First-principles data

We ran r2SCAN+rVV10 on P-3m1 SrMg2N2(10-11) on P4/nmm Ba2OTe(001) and found that its work of separation is 0.39 J/m², its shortest distance across is 3.11 Å and its interface dipole is 0.19 eV. We ran PBEsol on AuSiP2 [P-4m2] and found that its lowest optical phonon at the zone centre (negative if imaginary) is 98.82 cm⁻¹, its resistivity from phonons at 300 K (in the basal plane) is 46.26 μΩ cm, its resistivity from phonons at 300 K (along c) is 87.53 μΩ cm, its electron-phonon coupling constant λ is 0.611 and its electrons' mean free path at 300 K is 4.398 nm. We ran r2SCAN with spin–orbit coupling on hole carriers in GaRhF6 [R-3] (remark: The holes are so heavy that they may hop rather than move in bands, which the calculation assumes) and found that its Seebeck coefficient at 300 K (doping 1e+18 per cm³) is 847 μV/K, its Seebeck coefficient at 300 K (doping 1e+19 per cm³) is 649 μV/K, its Seebeck coefficient at 300 K (doping 1e+20 per cm³) is 450 μV/K and its Seebeck coefficient at 300 K (doping 1e+21 per cm³) is 249 μV/K. We ran r2SCAN on YSc2InN4 [Cmmm] (+1% (001) biaxial strain, out-of-plane dimension fixed) (remark: without LO-TO splitting) and found that its highest zone-center phonon frequency is 619 cm-1.